When MgLi3S8 (space group R-3) (wavelength: 633, thickness: 10) is calculated with DFT-r2SCAN, the a* (CIE 1976 L*a*b*) is -5, the CIELAB yellow-blue coordinate b* is -19, the chroma in the L*a*b* color space is 19, the solar absorptance αs (flat surface) is 69 %, the luminous transmittance in daylight (10 nm film) is 94 % and the spectral width of the hyperbolic region is 0.00 eV.